Computed values

When Sc4SnC2Se (P-6m2) is calculated with r2SCAN (remark: doubtful), the c-axis resistivity due to electron-phonon scattering at 300 K is 2809 μΩ·cm.